1. PtSTe/W0.25Mo0.75S2 vdW heterojunction: r2SCAN+rVV10 with HSE06 band edges (remark: this method failed a lab check: barrier for holes) hole barrier from the lower sheet into the upper -1.09 eV
2. HfNBr/MoTe2 vdW heterojunction: r2SCAN+rVV10 with HSE06 band edges (remark: this method failed a lab check: barrier for holes) hole barrier from the lower sheet into the upper 1.968 eV
3. BiBrTe on ZrNBr: r2SCAN+rVV10 with HSE06 band edges (remark: this method failed a lab check: barrier for holes) hole barrier from the lower sheet into the upper -1.097 eV